Computed values

With r2SCAN meta-GGA, we obtain for RhPd2Pt2 [R-3m] a unit cell volume (hexagonal axes) of 224.2 Å³ and a number of formula units Z of 3. Calculations on MgF2 [R-3m] with PBE+D3(BJ) yield a unit cell volume (hexagonal axes, Z = 3) of 102.6 Å³. With r2SCAN+rVV10, we obtain for GeV2S7 [P1] a unit cell volume (10 atoms) of 187.1 Å³. Calculations on InGaO3 [C2/m] with DFT-LDA yield a unit cell volume of 227.1 Å³, a number of atoms in the cell of 20 and a volume per atom of 11.35 Å³.